Calculated properties

Calculations on Al₂CuIrRu₂ (space group F222, No. 22) with WC yield a theoretical bandgap of 0.00 eV.
Calculations on Sn₂Si₃ (space group Imm2, No. 44) (at a pressure of 6 GPa) with PET-OMAD-S (machine-learned potential) yield a lowest optical phonon frequency at Γ (imaginary shown as negative) of 22.47 1/cm.
Calculations on Sc₂CeLi₃Se₆ (space group C2/m, No. 12) with DFT (r2SCAN) yield a volume per atom of 22.3 Å³ per atom.
With r2SCAN + spin-orbit coupling, we obtain for holes in 3R-CaGe2 (space group R-3m) (remark: The undoped crystal's own electrons and holes change the coefficient by 10 μV/K or more up to 10²⁰ per cm³ at 300 K, up to 10²⁰ at 600 K and up to 10²⁰ at 900 K, and the second set's often at heavier doping and lower temperature too. Those values, of which some even have their sign reversed, hang on the overlap, and on giving electrons and holes the same relaxation time. r2SCAN can close a real gap) a (PF/τ)_max (300 K) of 0.49 ×10¹⁰ W/(m K² s), a (PF/τ)_max (600 K) of 1.7 ×10¹⁰ W/(m K² s) and a (PF/τ)_max (900 K) of 2.5 ×10¹⁰ W/(m K² s).
With DD-r2SCANH with spin-orbit coupling, we obtain for InZnGeN₃ (space group P2₁, No. 4) an E_g^dir − E_g (DD-r2SCANH) of 0.00 eV.
Calculations on PbLuH (space group P-6m2, No. 187) with DFT (r2SCAN) yield a 6p-projected electron count per Pb site in the occupied bands of 2.6, a centroid of the occupied Pb 6p PDOS (E_F = 0) of -2.32 eV, a 1s-projected electron count per H site in the occupied bands of 1.1 and a centroid of the occupied H 1s PDOS (E_F = 0) of -5.47 eV.
Calculations on U₃NaRb₃Te₈ (space group R-3m, No. 166) with r2SCAN+rVV10 yield a NN U–Te separation of 3.04 Å, a NN Na–Te separation of 3.25 Å and a NN Rb–Te separation of 3.59 Å.
With r2SCAN+rVV10, we obtain for C₈H₅ClN₂O₆ (space group P-1, No. 2) a ΔH_f of -0.24 eV/atom.
Calculations on Sr3Ga2S6 (space group C2/c) with DFT (r2SCAN) yield an ω_LO,max of 419 1/cm.
With Boltzmann equation in PET-MAD, on a structure that the potential relaxed and DFT didn't, we obtain for WZnSiN₄ (space group I-4, No. 82) (temperature: 300) an average phonon thermal conductivity at 300 K from Boltzmann transport with an ML potential of 27.89 W/m·K, a BTE-calculated κ_latt in the direction of easiest heat flow at 300 K (ML interatomic potential) of 38.77 W/m·K, a lowest principal lattice thermal conductivity (LTC) at 300 K from a phonon BTE calculation with a machine learning potential (MLP) of 22.45 W/m·K, a κ_ph anisotropy ratio (max/min, 300 K, MLFF + BTE) of 1.73, an average isotopically pure lattice thermal conductivity at 300 K (BTE, machine-learning potential) of 28.97 W/m·K and a mean ratio of phonon linewidth to phonon frequency at 300 K from the Boltzmann equation with MLIP force constants of 1.25 %.
With DFT (r2SCAN), we obtain for BaRa₃O₄ (space group Cmmm, No. 65) (remark: doubtful) a directionally averaged hole effective mass (harmonic mean) of 0.919 m_e.
Calculations on AgCd₂BaGe (space group I4mm, No. 107) with DFT (PBEsol) yield an electrical resistivity at 300 K of 17.8 μΩ cm.
With hybrid DFT (HSE06), we obtain for interstitial Cu in molybdenum trioxide-II a ZPL for capture of a valence-band hole (initial charge state +1) of 2.12 eV, a Franck-Condon shift d_FC for capture of a hole by a center of charge +1 of 1.11 eV, an emission maximum assuming radiative hole capture by a center of charge +1 of 1.01 eV and an emission linewidth at 300 K for hole capture by the +1 charge state of 0.69 eV.
Calculations on Bi₂Sr₂Se₅ (space group P-3m1, No. 164) (T = 300 K) with r2SCAN+rVV10 yield a median group velocity of heat-carrying phonons along the direction of lowest thermal conductivity of 0.87 km s⁻¹ and a median heat-carrier lifetime in the least thermally conductive direction of 43 ps.
Calculations on Au₈Ag₂Cu (space group C2/m, No. 12) with DFT (r2SCAN) yield a ⟨ε_2^inter⟩ (800–2500 nm) of 16.
Calculations on Ni₉Sc₂La (space group P6₃/mmc, No. 194) with DFT (r2SCAN) yield a net magnetization of 0.09 μ_B/atom.